Computed values

## indium vanadate (space group F$\bar{4}$3m)
LAK results
cell volume: 649.3 Å³
number of atoms in the cell: 24
volume per atom: 27.05 Å³

## Li3Cr4O8 (space group R-3m)
r2SCAN+U results
cell volume (hexagonal axes, Z = 3): 419.0 Å³

## IrInF$_6$ (space group R$\bar{3}$m)
HSE06 results
cell volume (hexagonal axes): 485.5 Å³
number of atoms in the cell: 24

## Fe$_2$OF$_3$ (space group Amm2)
r2SCAN+U results
cell volume: 139.2 Å³
number of atoms in the cell: 12